Computed values

formula	symmetry	system	method	calculated energy band gap [eV]	experimental value
C$_{17}$H$_{17}$ClO$_4$	P$\bar{1}$	-	HSE06 hybrid DFT	3.29	-
Zn$_2$In$_2$S$_5$	R3m	geometry optimized at the r²SCAN+rVV10 level	DD-r2SCANH with spin-orbit coupling	1.06	band gap 2.7 eV (IIIa, 300 K, direct, E perpendicular to c, absorption)
C10H13N3O	P-1	-	HSE06 hybrid DFT	4.44	-
Cd$_4$SSe$_2$Te	P$\bar{4}$m2	under uniaxial strain of +1% in the [001] direction	DFT-LDA	0.23	-